Simulation summary

Ag6CuPt7 (space group Amm2, No. 38) was studied in DFT-PBEsol, where its cell volume V equals 430.1 Å³ and its number of formula units Z equals 2.
Within WC, Zr6AlSiC4 (space group P-6m2) is found to have a cell volume V of 184.0 Å³ and a number of formula units Z of 1.
Within DFT-r2SCAN, Zn4SeTeS2 (space group Cm, No. 8) is found to have a cell volume V of 356.7 Å³, a number of formula units Z of 2 and a volume per atom of 22.29 Å³.
TiPd6Ge3Si3 (space group P3m1, No. 156) was studied in DFT-PBE (remark: not the ground state), where its cell volume V equals 206.8 Å³ and its number of formula units Z equals 1.